Computed values

Q: What does r2SCAN meta-GGA give for Ca2Au3Ge2 (C2/m, #12)?
A: The cell volume is 290.4 Å³, the number of formula units Z is 2 and the volume per atom is 20.74 Å³.

Q: What does r2SCAN meta-GGA give for NbF3 (niobium(III) fluoride) (Ibam, #72)?
A: The cell volume (16 atoms) is 277.9 Å³.

Task: estimate the r2SCAN meta-GGA result for NiPd2Ag2 (R-3m).
Answer: cell volume (hexagonal axes) 227.0 Å³, number of formula units Z 3 and volume per atom 15.13 Å³

Q: What does r2SCAN meta-GGA give for NaCaV2O6 (C2/m, #12)?
A: The cell volume is 267.4 Å³ and the number of atoms in the cell is 20.

Task: estimate the GGA-PBEsol result for RbKCd2As2 (C2/m, #12).
Answer: cell volume (12 atoms) 364.6 Å³ and volume per atom 30.38 Å³

Task: estimate the r2SCAN meta-GGA result for chalcopyrite cadmium germanium diarsenide (I-42d, #122).
Answer: cell volume (16 atoms) 404.9 Å³ and volume per atom 25.30 Å³

Q: What does GGA-PBE give for TiSiO4 (titanium orthosilicate) (F-43m, #216)?
A: The cell volume is 502.6 Å³ and the number of formula units Z is 4.

Task: estimate the GGA-PBEsol result for BaSr2Ti3O9 (P3m1, #156).
Answer: cell volume 183.1 Å³ and number of atoms in the cell 15

Task: estimate the r2SCAN meta-GGA result for ScInAl2N4 (C2/m, #12).
Answer: cell volume 162.2 Å³, number of formula units Z 2 and volume per atom 10.14 Å³

Q: What does GGA-PBEsol give for Pb3Zn2S4Se (R3m)?
A: The cell volume (hexagonal axes, 30 atoms) is 662.2 Å³.

Task: estimate the GGA-PBE result for InGa2AlP4 (Cm, #8).
Answer: cell volume 354.3 Å³ and number of formula units Z 2

Task: estimate the GGA-PBEsol result for CsHgInCl6 (P312).
Answer: cell volume (Z = 1) 302.6 Å³

Task: estimate the PET-OMAD-S (machine-learned potential) result for Zr3Zn (Pm-3n, #223).
Answer: cell volume 159.1 Å³ and number of atoms in the cell 8

Q: What does r2SCAN+rVV10 give for La2PS (R-3m, #166)?
A: The cell volume (hexagonal axes, Z = 3) is 317.5 Å³.

Q: What does HSE06 hybrid DFT give for BaSr3Hg4In4 (Pm, #6)?
A: The cell volume is 360.0 Å³ and the number of formula units Z is 1.

Task: estimate the HSE06 hybrid DFT result for TaV3 (Fm-3m, #225).
Answer: cell volume (16 atoms) 229.9 Å³ and volume per atom 14.37 Å³